First-principles data

* Mg7S5SeTe (R3m): r²SCAN conventional cell volume (hexagonal axes, 42 atoms) 1028 Å³
* Al3NiPt (P3m1): MS0 conventional cell volume 73.53 Å³, number of formula units Z 1
* BiSCl (P3m1): PET-OMat-S+D3(BJ) (machine-learned potential) conventional cell volume (Z = 1) 83.93 Å³
* ordered Hf0.5Ti0.5WO4 (Pmmm): PET-OMat-S (machine-learned potential) (remark: doubtful: it relaxed to a cell whose proportions differ from the given one's by over 8%) conventional cell volume (12 atoms) 145.0 Å³, volume per atom 12.09 Å³